tetragonal BaRhGe3 (I4mm, #107) was studied in MACE-MPA-0 (machine-learned potential), where its unit cell volume equals 219.1 Å³ and its number of atoms in the cell equals 10.
hexagonal BaSe (P63/mmc, #194) was studied in vdW-DF-C09, where its unit cell volume equals 139.8 Å³ and its number of atoms in the cell equals 4.
Pb4HgSeTe4 (I4/mmm) was studied in SCAN+rVV10, where its unit cell volume (20 atoms) equals 644.9 Å³.
Within LDA, L12 PuAl3 (remark: not the ground state) is found to have a conventional cell volume of 73.40 Å³ and a number of formula units Z of 1.
hexagonal Mo3Ru2Ni (P-6m2, #187) was studied in r2SCAN, where its volume of the conventional unit cell (Z = 1) equals 84.58 Å³.
trigonal Pt3SeTe5 (P31m, #157) was studied in PBEsol, where its unit cell volume (9 atoms) equals 212.7 Å³.
Within r2SCAN, tetragonal MoCo2Pt (I-4m2, #119) is found to have a unit cell volume of 104.4 Å³ and a number of formula units Z of 2.
Within PET-OMAD-S (machine-learned potential), trigonal Hf6O (P-31m, #162) is found to have a unit-cell volume (7 atoms) of 133.1 Å³.
Within r²SCAN+rVV10, Nb3Mo2WRu3Ni3 (P-1) is found to have a unit cell volume (Z = 1) of 170.0 Å³.
Within PBEsol, Ag5Cu4 (P31m) is found to have a unit-cell volume (9 atoms) of 130.1 Å³ and a volume per atom of 14.46 Å³.
rhombohedral Sc4Ag2PdAl (R-3m, #166) was studied in r2SCAN, where its cell volume (hexagonal axes) equals 463.6 Å³ and its number of atoms in the cell equals 24.
B2SeS (P2/m) was studied in r²SCAN+rVV10, where its cell volume equals 120.0 Å³ and its number of formula units Z equals 2.